{"formula": "Hg2CdTe3", "sg": "Imm2", "xc": "r2SCAN+rVV10", "mass density [g/cc]": 7.15, "energy relative to the most stable decomposition products [meV atom⁻¹]": 4, "cohesion energy [eV per atom]": 2.00}
{"formula": "In2HgTe2", "sg": "P21/m", "xc": "PET-OMAD-S (machine-learned potential)", "formation energy per atom [eV per atom]": -0.19}
{"formula": "CuAu-I ordered InGaAs2", "xc": "DFT-HSE06", "optical dielectric constant": 11.4, "optical refractive index": 3.38, "birefringence δ": 0.005, "normal-incidence reflectivity from ε∞": 0.295, "optical polarizability [Å³ per formula unit]": 18.7}
{"formula": "monoclinic PdSiSe3", "sg": "C2/m, monoclinic", "case": "at 300 K", "xc": "r2SCAN+rVV10", "lattice thermal conductivity [W m⁻¹ K⁻¹]": 8.7, "κ_lat without phonon-isotope scattering [W m⁻¹ K⁻¹]": 9.2, "lattice thermal conductivity including grain-boundary scattering (100 nm grains) [W m⁻¹ K⁻¹]": 5.6, "thermal diffusivity α (lattice only) [mm²/s]": 5.5, "isochoric heat capacity Cv [MJ/(m³ K)]": 1.58, "heat-capacity-weighted relative anharmonic linewidth (% of phonon frequency)": 0.73}
{"formula": "SrGe2", "sg": "P-3m1", "xc": "OFR2", "formation energy per atom [eV per atom]": -0.54}
{"formula": "tetragonal MnAu2Zn", "sg": "P4/mmm, tetragonal", "xc": "DFT-r2SCAN", "Fermi-level density of states [per eV per atom]": 0.29}
{"formula": "rhombohedral ZnSnAsP", "sg": "R3m, rhombohedral", "case": "mobile electrons", "xc": "r2SCAN+SOC", "remark": "The undoped crystal's own electrons and holes change the coefficient by 10 μV/K or more up to 10¹⁸ per cm³ at 600 K and up to 10¹⁹ at 900 K, and the second set's often at heavier doping and lower temperature too. Those values hang on the gap, and on giving electrons and holes the same relaxation time. r2SCAN usually makes a gap too narrow. HSE06 gives these bands a gap of 0.57 eV", "S at carrier concentration 1e+18 cm⁻³ and T = 900 K [μV/K]": -149, "S at carrier concentration 1e+19 cm⁻³ and T = 900 K [μV/K]": -237, "S at carrier concentration 1e+20 cm⁻³ and T = 900 K [μV/K]": -186}
{"formula": "triclinic YZn2MoO6", "sg": "P1, triclinic", "xc": "DFT-r2SCAN", "mass density [g/cc]": 5.63, "energy relative to the most stable decomposition products [meV atom⁻¹]": 73, "cohesion energy [eV per atom]": 5.32, "D(EF) [per eV per atom]": 0.04}
{"formula": "triclinic C7H11ClCuN2O", "sg": "P-1, triclinic", "xc": "r2SCAN+rVV10", "electric field gradient (EFG) Vzz at copper nuclei [×10²¹ V/m²]": -5.47, "EFG asymmetry parameter η at the Cu site": 0.15, "magnitude of e²qQ/h at the Cu site [MHz]": 29.1, "highest Cu NQR frequency [MHz]": 14.6, "electric field gradient (EFG) Vzz at oxygen nuclei [×10²¹ V/m²]": -14.7, "EFG asymmetry parameter η at the O site": 0.77}
{"formula": "Ba8Hf3Sb4O24", "sg": "I4/mmm", "xc": "DFT-HSE06", "computed band gap with SOC [eV]": 5.22}
{"formula": "orthorhombic YMg4Ru", "sg": "Cmmm, orthorhombic", "xc": "DFT-r2SCAN", "product of resistivity and electron mean free path along the least favourable axis [×10⁻¹⁶ Ω m²]": 29.8}
{"formula": "WC-type zirconium monosulfide", "xc": "r2SCAN+SOC", "formation energy per atom [eV per atom]": -1.89}
{"formula": "L12 Zr3Al", "xc": "DFT-r2SCAN", "nearest-neighbour Zr–Al distance [Å]": 3.09, "NN Zr–Zr separation [Å]": 3.09}
{"formula": "orthorhombic Rb2LiSb", "sg": "Cmcm, orthorhombic", "xc": "r2SCAN+rVV10", "effective electron mass in the a direction [m₀]": 0.19, "c-axis electron effective mass [m₀]": 0.20, "electron effective mass along b [m₀]": 0.22}
{"formula": "orthorhombic La3Ni", "sg": "Pnma, orthorhombic", "xc": "r2SCAN+D3", "volume [Å^3/atom]": 29.3}
{"formula": "tetragonal PrPt3B", "sg": "P4mm, tetragonal", "xc": "DFT-r2SCAN", "unscreened plasma frequency [eV]": 3.8, "root mean square electron velocity on the Fermi surface [×10⁶ m/s]": 0.88, "ω_log [meV]": 16, "Allen–Dynes root-mean-square phonon frequency ω2 [meV]": 28, "EPC constant λ × second moment of the phonon energy ⟨ω²⟩ [meV²]": 82, "phonon energy ħω where cumulative λ(ω) reaches λ/2 [meV]": 13}